Calculated properties

formula; space group; theory; remark; result
Al₅Ba₆N; #167; r2SCAN; metallic, and in good metals electrons carry most of the heat; "Pugh's ductility index (B/G) 1.70; longitudinal sound velocity 3.56 km/s; sound velocity vT (shear mode) 2.04 km/s; vm 2.27 km/s; Debye temperature (ΘD) 209 K; κL,min 0.41 W/(m·K)"
GeTa₃P₆O₂₄; #146; HSE06; -; "high-frequency dielectric constant 3.57; refractive index 1.89; birefringence 0.336; below-gap reflectance 0.095; αel 51.3 Å³ per formula unit"